At the DFT (r2SCAN) level, orthorhombic Ni₆Zn₅Sn [Cmmm] shows an average volume per atom of 12.2 Å3/atom.
According to hybrid DFT (HSE06), a Vac_Rb center in tetragonal Rb₂NaHoF₆ [I4/m] (remark: further charges may be stable; 4f levels left out) has a (0/−) acceptor level above the valence band of 0.97 eV and a (0/−) acceptor level below the conduction band of 7.92 eV.
At the r²SCAN+rVV10 level, amorphous Al72Si28 oxynitride with 40% N (remark: a learned potential made the glass) shows a harmonic lattice specific heat CV at 500 K of 0.996 kJ/(kg K) and a harmonic lattice specific heat CV at 600 K of 1.06 kJ/(kg K).
According to DFT (r2SCAN), monoclinic Li₅NbO₅ [C2/c] has an elastic constant C11 of 183 GPa, an elastic constant C12 of 61.3 GPa, an elastic constant C13 of 29.8 GPa, an elastic constant C22 of 112 GPa, an elastic constant C23 of 61.8 GPa and an elastic constant C33 of 140 GPa.
At the hybrid DFT (HSE06) level, the Vac_N–F_O center in orthorhombic Si₂N₂O (disilicon dinitride oxide) [Cmc2₁] (remark: F_O–v_N can rearrange into a lower defect) shows a μ_spin(q = +2) of 0 μB, a μ_spin(q = -1) of 1 μB and a μ_spin(q = -2) of 0 μB.
At the DFT (r2SCAN) level, BaCaPd8B2 [P6/mmm] shows a bare plasma frequency ωpl of 3.39 eV, a vF,rms of 4.86 ×10⁵ m/s, a ρ0 × λ of 22.6 ×10⁻¹⁶ Ω m², a ħω_p,min of 3.03 eV, a highest plasma frequency ωp in any direction of 4.03 eV and a product of resistivity and electron mean free path along the most favourable axis of 16.7 ×10⁻¹⁶ Ω m².
At the DFT (r2SCAN) level, Zr3NiPd3As4 [Pm] shows a 4d-projected electron count per Zr site in the occupied bands of 3.1, a Zr 4d-band center vs. EF (occupied states) of -2.92 eV, a 3d-projected electron count per Ni site in the occupied bands of 8.9, a Ni 3d-band center vs. EF (occupied states) of -1.98 eV, a 4d-projected electron count per Pd site in the occupied bands of 9.2 and a Pd 4d-band center vs. EF (occupied states) of -3.65 eV.
According to DFT (r2SCAN), tetragonal La₂Pd₃GeSi₄ [P4̄m2] has an imaginary part of the dielectric constant due to interband transitions at 0.5 eV of 66, an imaginary part of the dielectric constant due to interband transitions at 0.75 eV of 42, an imaginary part of the dielectric constant due to interband transitions at 1 eV of 27, an imaginary part of the dielectric constant due to interband transitions at 1.25 eV of 25, an imaginary part of the dielectric constant due to interband transitions at 1.5 eV of 22 and an imaginary part of the dielectric constant due to interband transitions at 2 eV of 18.
At the HSE06+SOC level, valence-band holes in hexagonal W₂Se₃S [P6̄m2] shows a thermopower at 900 K for a doping level of 1e+18 cm⁻³ of 236 μV/K, a thermopower at 900 K for a doping level of 1e+19 cm⁻³ of 430 μV/K, a thermopower at 900 K for a doping level of 1e+20 cm⁻³ of 246 μV/K and a thermopower at 900 K for a doping level of 1e+21 cm⁻³ of 84 μV/K.
According to r²SCAN+rVV10, (SnO₂)₀.₇₆(Ga₂O₃)₀.₁₁₇(HfO₂)₀.₁₂₃ glass (remark: a learned potential made the glass) has a ρ of 6.638 g/cm^3, an elastic modulus (E) of 128.880 GPa, a cation coordination number (mean) of 5.726, an average bond length of 2.047 Å and an energy of formation from the elements of -2.003 eV/atom.
According to r²SCAN with HSE06 band edges, a Si_Al center in hexagonal Al₅C₃N [P6₃mc] (Wyckoff 2b, x = 1/3, y = 2/3, z = 0.08, at the chemical potential limit most favourable to the defect) (remark: further charges may be stable) has a formation energy in the +1 charge state with the Fermi level at the valence band maximum of -1.32 eV.
At the DFT (r2SCAN) level, cubic Mg₆Cu₁₆Si₇ [Fm3̄m] shows a one-dimensional r.m.s. amplitude of vibration of magnesium atoms at 298 K of 0.098 Å, a one-dimensional r.m.s. amplitude of vibration of copper atoms at 298 K of 0.086 Å and a one-dimensional r.m.s. amplitude of vibration of silicon atoms at 298 K of 0.078 Å.
According to r²SCAN with HSE06 band edges, a C_N center in monoclinic GaAl₂N₃ [Cm] (Wyckoff position 2a at (0.85, 0, 0.82), chemical potentials most favourable to the defect) has a formation energy in the +3 charge state with the Fermi level at the valence band maximum of 2.30 eV, a formation energy in the 0 charge state with the Fermi level at the valence band maximum of 2.91 eV and a formation energy in the -1 charge state with the Fermi level at the valence band maximum of 4.55 eV.
At the r²SCAN+rVV10 level, tetragonal Cs₂SeI [I4/mmm] shows a ⟨V_Bader⟩(Cs) of 39.1 Å³, a ⟨V_Bader⟩(Se) of 42.7 Å³ and a ⟨V_Bader⟩(I) of 51.1 Å³.
At the DFT (r2SCAN) level, cubic ScNbFe₄ [F4̄3m] shows an imaginary part of the dielectric constant due to interband transitions at 0.5 eV of 31, an imaginary part of the dielectric constant due to interband transitions at 0.75 eV of 32, an imaginary part of the dielectric constant due to interband transitions at 1 eV of 45, an imaginary part of the dielectric constant due to interband transitions at 1.25 eV of 32, an imaginary part of the dielectric constant due to interband transitions at 1.5 eV of 35 and an imaginary part of the dielectric constant due to interband transitions at 2 eV of 30.
At the r²SCAN with HSE06 band edges level, the LaPt₂–Si(110) interface (remark: this method failed its lab check) shows an electron injection barrier of 0.61 eV and a hole injection barrier of 0.51 eV.